Calculated properties

Task: estimate the GGA-PBEsol result for NdRuAsO in P4/nmm.
Answer: volume of the unit cell (8 atoms) 132.7 Å³

Q: What does GGA-PBEsol give for BaOsGeO6 in P-31c?
A: The volume of the unit cell is 258.7 Å³, the number of formula units Z is 2 and the volume per atom is 14.37 Å³.

Q: What does GGA-PBEsol give for NiAu₂In₄ in R3̄m?
A: The volume of the unit cell (hexagonal axes, Z = 3) is 441.2 Å³ and the volume per atom is 21.01 Å³.

Q: What does r2SCAN meta-GGA give for MgZrPdAg in F4̄3m?
A: The volume of the unit cell (Z = 4) is 290.0 Å³.

Task: estimate the r2SCAN meta-GGA result for Y3Co2Ge7 in Cmmm.
Answer: volume of the unit cell (Z = 2) 434.9 Å³

Task: estimate the SG4 result for Ni₂In₃ in P3̄m1.
Answer: volume of the unit cell 86.75 Å³ and number of atoms in the cell 5

Task: estimate the r2SCAN meta-GGA result for Cu₄Au₃Zn in Immm.
Answer: volume of the unit cell 225.0 Å³ and number of formula units Z 2

Q: What does HSE06 hybrid DFT give for Co₂InB₂ in Cmmm?
A: The volume of the unit cell (Z = 2) is 100.2 Å³.

Task: estimate the r2SCAN meta-GGA result for Cs₂PbF₈ in C2/m.
Answer: volume of the unit cell (Z = 2) 626.6 Å³

Task: estimate the r2SCAN+U result for MgV2O5 in Cmcm.
Answer: volume of the unit cell (Z = 4) 404.2 Å³ and volume per atom 12.63 Å³

Task: estimate the GGA-PBEsol result for InAlN₂ in P3m1.
Answer: volume of the unit cell 103.3 Å³ and number of formula units Z 2

Q: What does GGA-PBEsol give for Ta₃W₂N₅ in Amm2?
A: The volume of the unit cell (20 atoms) is 208.4 Å³ and the volume per atom is 10.42 Å³.

Q: What does HISS give for NbTa₂C₂ in R3̄m?
A: The volume of the unit cell (hexagonal axes) is 188.5 Å³ and the number of atoms in the cell is 15.

Q: What does r2SCAN+rVV10 give for Fe₅Si in P3̄m1?
A: The volume of the unit cell (Z = 1) is 68.22 Å³.

Q: What does r2SCAN meta-GGA give for Heusler Co₂NbAl in Fm3̄m?
A: The volume of the unit cell is 208.8 Å³ and the number of formula units Z is 4.

Q: What does GGA-PBE give for SrSnZr₂O₆ in P4/mmm?
A: The volume of the unit cell (Z = 1) is 145.2 Å³.

Task: estimate the r2SCAN meta-GGA result for Li₂MgHg₄Cd in R3̄m.
Answer: volume of the unit cell (hexagonal axes) 478.3 Å³ and number of atoms in the cell 24

Q: What does r2SCAN+rVV10 give for CaNi₂Zn₃ in P6/mmm?
A: The volume of the unit cell (18 atoms) is 273.2 Å³ and the volume per atom is 15.18 Å³.

Task: estimate the r2SCAN meta-GGA result for SnGe2Pb2 in Imm2.
Answer: volume of the unit cell 650.7 Å³ and number of formula units Z 4

Q: What does r2SCAN meta-GGA give for CdAu2O2 in C2/c?
A: The volume of the unit cell is 350.0 Å³ and the number of atoms in the cell is 20.

Task: estimate the AM05 result for SrZrN₂ in P4/nmm.
Answer: volume of the unit cell (8 atoms) 133.9 Å³

Q: What does r2SCAN meta-GGA give for Ba₄Zr₃TiO₁₂ in P4/mmm?
A: The volume of the unit cell is 287.3 Å³, the number of formula units Z is 1 and the volume per atom is 14.37 Å³.

Task: estimate the r2SCAN+SOC result for InAu₂Al in P4/mmm.
Answer: volume of the unit cell 73.42 Å³ and number of formula units Z 1

Task: estimate the r2SCAN meta-GGA result for SrHgSn in P6₃mc.
Answer: volume of the unit cell 175.7 Å³ and number of atoms in the cell 6